[r2SCAN meta-GGA] LiCrH2 (C2/m): M_tot = 0.00 μB per formula unit
[TASK] NbVMo2Se6Te2 (Imm2) (remark: another spin order may be lower): M_tot = 2.03 μB per formula unit
[HSE06 hybrid DFT] Pb2TiSnO6 (I4mm): M_tot = 0.00 μB per formula unit
[HSE06 hybrid DFT] RuPtCuAl (F-43m) (remark: doubtful; another spin order may be lower): M_tot = 1.96 μB per formula unit
[r2SCAN meta-GGA] Ta2SbO6F (Imma): M_tot = 0.00 μB per formula unit
[r2SCAN+rVV10] PdBi4 (P4/mmm): M_tot = 0.00 μB per formula unit
[DFT (PBE)] Mn3Ru3Sn2 (P4mm) (remark: another spin order may be lower): M_tot = 8.37 μB per formula unit
[r2SCAN+D4] NOClF4 (I4cm): M_tot = 0.00 μB per formula unit
[rev-vdW-DF2] Ca2InSbTe4 (Cmmm): M_tot = 0.00 μB per formula unit
[r2SCAN meta-GGA] SrAg4Au (P-6m2): M_tot = 0.00 μB per formula unit
[DFT (PBEsol)] Co2AsTe2 (P63/mmc): M_tot = 0.00 μB per formula unit
[r2SCAN+rVV10] Mn2TiSe6 (P-3m1) (remark: the magnetic order is undecided): M_tot = 6.01 μB per formula unit